Simulation summary

- Cs4Au6S5 in P31m: r²SCAN+rVV10 and r²SCAN (remark: signs depend on the cell's orientation) piezoelectric constant d11 -3.3 pC/N, piezoelectric constant d15 0.3 pC/N, piezoelectric constant d31 -1.1 pC/N, piezoelectric constant d33 -2.2 pC/N
- Zr4Os2N in Fd-3m, (100)-oriented surface: r2SCAN γ_surf 2.33 J/m^2